Computed values

compound & method & remark & thermopower at 300 K [uV/K] \\
\hline
amorphous Ta77Si23 & DFT-r2SCAN & a learned potential made the glass; not converged & 1.3 \\
W$_{76}$Al$_{24}$ amorphous alloy (at.%) & DFT-r2SCAN & a learned potential made the glass; some cells are partly ordered; not converged & -0.9 \\